| crystal | space group | case | theory | remark | result |
|---|---|---|---|---|---|
| chromium vanadium oxide Cr4V2O9 | P-3c1 | temp. 300 K | r2SCAN+U | - | median phonon mean free path for heat conduction 61 nm; median v_g (heat carriers) 4.2 km/s; median lifetime of the phonons responsible for heat conduction 13 ps |
| a-Hf0.57Al0.24Mg0.19Ox | - | - | r2SCAN+rVV10 | a learned potential made the glass | harmonic vibrational heat capacity per unit mass at 500 K 0.422 J g⁻¹ K⁻¹; harmonic vibrational heat capacity per unit mass at 600 K 0.439 J g⁻¹ K⁻¹ |